| Formula | Symmetry | Theory | Remark | Result |
|---|---|---|---|---|
| Cs₂H₂SiP₄O₁₄ | P-1, #2 | DFT-r2SCAN | - | unit-cell volume 671.6 Å³; number of formula units Z 2; volume per atom 14.60 Å³ |
| chalcopyrite lithium indium telluride | I-42d, #122 | DFT-r2SCAN | - | unit-cell volume 534.4 Å³; number of formula units Z 4 |
| Nb2Sn3Pb | Fdd2 | PET-MAD-S 1.6 (machine-learned potential) | - | unit-cell volume 1098 Å³; number of formula units Z 8; volume per atom 22.88 Å³ |
| Na₃ScO₃ | Pm-3m, #221 | DFT-PBEsol | - | unit-cell volume 88.73 Å³; number of atoms in the cell 7 |
| VPt4Ge3 | I4/mmm | DFT (LDA) | - | unit-cell volume 238.3 Å³; number of formula units Z 2; volume per atom 14.89 Å³ |
| MgZnSiO₄ | C2/m, #12 | MACE-MPA-0 (machine-learned potential) | - | unit-cell volume (Z = 4) 307.6 Å³ |
| CuV2O6 | P-1 | DFT-r2SCAN | - | unit-cell volume 110.4 Å³; number of formula units Z 1; volume per atom 12.27 Å³ |
| PtMn₈ | I4/mmm, #139 | PET-OMat-S (machine-learned potential) | - | unit-cell volume (18 atoms) 224.5 Å³ |
| KAuS | Cmcm, #63 | MACE-MPA-0 (machine-learned potential) | doubtful: it relaxed to a cell whose proportions differ from the given one's by over 8% | unit-cell volume (12 atoms) 361.7 Å³ |
| SnGe₂O₆ | C222, #21 | rigid-ion Morse (force field) | - | unit-cell volume (18 atoms) 345.7 Å³; volume per atom 19.20 Å³ |
| Ge₅SiN₈ | R-3m, #166 | PET-OMAD-S+D3(BJ) (machine-learned potential) | - | unit-cell volume (hexagonal axes) 398.2 Å³; number of formula units Z 3; volume per atom 9.481 Å³ |
| calcium oxide | P6₃/mmc, #194 | DFT-HSE06 | - | unit-cell volume 65.60 Å³; number of atoms in the cell 4 |
| Cs₂Ba₂BiSb | P-4m2, #115 | r2SCAN+D3(BJ)-ATM | - | unit-cell volume 636.9 Å³; number of atoms in the cell 12; volume per atom 53.07 Å³ |
| Cd2Zn2Se3Te | P3m1 | BEEF-vdW | - | unit-cell volume 230.7 Å³; number of formula units Z 1 |
| Cd₅Se₄Te | I-4m2, #119 | DFT-PBEsol | - | unit-cell volume (20 atoms) 587.4 Å³ |
| TiRhGe | P6₃/mmc, #194 | PET-OMAD-S (machine-learned potential) | - | unit-cell volume (6 atoms) 85.93 Å³; volume per atom 14.32 Å³ |
| RbH₃ | R3m, #160 | DFT-r2SCAN | - | unit-cell volume (hexagonal axes, 12 atoms) 223.4 Å³; volume per atom 18.62 Å³ |
| trigonal cesium nonachlorodibismuthate | - | DFT-r2SCAN | - | unit-cell volume (14 atoms) 483.5 Å³ |
| Sc₃B₄ | Immm, #71 | DFT-r2SCAN | - | unit-cell volume 167.4 Å³; number of formula units Z 2 |
| MgLa₂ZrO₆ | C2/m, #12 | MS1 | - | unit-cell volume 266.2 Å³; number of formula units Z 2 |
| t-zirconia | - | SevenNet-0 (machine-learned potential) | - | unit-cell volume 70.51 Å³; number of formula units Z 2 |
| Bi2O3 | P21/m | r2SCAN+D4 | - | unit-cell volume 166.2 Å³; number of atoms in the cell 10; volume per atom 16.62 Å³ |
| Ag2ZnSnS4 | I-42m | r2SCAN+D3(BJ)-ATM | - | unit-cell volume 362.0 Å³; number of formula units Z 2; volume per atom 22.62 Å³ |
| Ba₂CuTeO₆ | I4/mmm, #139 | r2SCANh | - | unit-cell volume 270.2 Å³; number of atoms in the cell 20; volume per atom 13.51 Å³ |
| C₆H₈CuN₆O₈ | P2₁/c, #14 | r2SCAN+rVV10 | - | unit-cell volume (58 atoms) 511.0 Å³ |
| Zn3CdHg2Se4Te2 | Cm | DFT-r2SCAN | - | unit-cell volume (Z = 2) 667.1 Å³ |
| Ni₆Sn₂B | Fm-3m, #225 | DFT-r2SCAN | - | unit-cell volume 430.2 Å³; number of formula units Z 4 |
| rubidium lead trichloride | R-3, #148 | DFT-PBEsol | - | unit-cell volume (hexagonal axes) 1063 Å³; number of atoms in the cell 30 |
| matlockite-type bismuth oxychloride | - | PBE+D3 | - | unit-cell volume (6 atoms) 114.6 Å³ |
| K₃Cu₂AgC₆ | C2/m, #12 | PET-MAD-S 1.6+D3(BJ) (machine-learned potential) | - | unit-cell volume 534.4 Å³; number of atoms in the cell 24 |
| Fe9Ge | C2/m | MACE-MPA-0 (machine-learned potential) | - | unit-cell volume 239.6 Å³; number of atoms in the cell 20 |
| Nb(BF₄)F₄ | P2/c, #13 | DFT-r2SCAN | - | unit-cell volume 313.8 Å³; number of formula units Z 2 |